Computed values

HSE06 run on YBiO3 (R3c) finished: magnetic moment = 0.00 μB per formula unit
GGA-PBEsol run on Co5RhPt2 (P3m1) (remark: another spin order may be lower) finished: magnetic moment per formula unit = 9.73 μB
r²SCAN run on HgGe5Si2SbAs (Imm2) finished: net moment = 0.00 μB/formula unit
r²SCAN run on magnesium pyroborate (P-1) finished: total magnetic moment = 0.00 μB per formula unit
r²SCAN run on Th7Co4Ge3Si6 (P-6) finished: magnetic moment = 0.00 μB/formula unit
r²SCAN run on LaZnO2 (P4/mmm) finished: net moment per formula unit = 0.00 μB
GGA-PBEsol run on Fe4Co3PtNi2 (P4mm) (remark: another spin order may be lower) finished: total spin moment = 17.85 μB/formula unit
HSEsol run on CsAu5S4 (P2/m) finished: magnetic moment per formula unit = 0.00 μB
r²SCAN run on Fe4Pt5 (I4/mmm) finished: magnetic moment = 14.96 μB per formula unit
r2SCAN0 run on hexagonal pentatitanium trisilicide finished: magnetic moment = 0.9 μB/formula unit
GGA-PBEsol run on Y2Mn3CoSi4 (P-4m2) (remark: another spin order may be lower) finished: net moment = 5.03 μB/formula unit
r²SCAN run on Cu4ZnO3 (Pmmm) finished: net magnetic moment = 0.00 μB per formula unit
r²SCAN run on Re3CN (R3m) finished: total magnetic moment per formula unit = 0.00 μB
AM05 run on FeRuRh10 (C2/m) (remark: not the ground state) finished: net magnetic moment per formula unit = 3.25 μB
r²SCAN run on Au2PdSn (Pmmn) finished: magnetic moment = 0.00 μB per formula unit
r2SCAN+rVV10 run on CuAl5Te4S4 (P1) finished: net moment = 0.00 μB per formula unit
r2SCAN+D4 run on H3IO2 (P-1) finished: total magnetic moment = 0.00 μB per formula unit
r²SCAN run on Nb2VFe3 (P63/mmc) finished: magnetic moment = 0.00 μB/formula unit
HSEsol run on Al32Sb16AsP15 (I-4) finished: net moment per formula unit = 0.00 μB
r²SCAN run on RbInGeCl6 (P-1) finished: magnetic moment = 0.00 μB/formula unit
HSE06 run on zinc germanate (P4122) finished: net magnetic moment per formula unit = 0.00 μB
PBE+D3(BJ) run on VSnSe4 (C2/m) (remark: other calculations of this phase find no net moment) finished: total magnetic moment = 0.80 μB/formula unit
r²SCAN run on Ba2HgWO6 (Fm-3m) finished: total magnetic moment per formula unit = 0.00 μB
r2SCAN+D4 run on NO3 (Cmme) finished: net magnetic moment = 0.00 μB/formula unit
r²SCAN run on NaCl-type gadolinium nitride finished: net moment = 7.0 μB per formula unit
r²SCAN run on Gd2ScH3S3 (P-62m) finished: magnetic moment = 0.00 μB/formula unit
r²SCAN run on rhombohedral AsI3 (R-3) finished: net moment per formula unit = 0.00 μB
r²SCAN run on ZrNbGe (I4/mmm) finished: net magnetic moment = 0.00 μB per formula unit
GGA-PBE run on V3CrP3 (C2/m) finished: total magnetic moment = 0.00 μB/formula unit
r2SCAN+U run on CaFe3Si4O12 (C2) finished: magnetic moment per formula unit = 0.00 μB
BEEF-vdW run on Cu2Ni5 (C2/m) (remark: other calculations of this phase find no net moment) finished: total magnetic moment per formula unit = 2.31 μB
N12 run on MnIr3Al2 (P4/mmm) (remark: not the ground state) finished: net moment per formula unit = 4.21 μB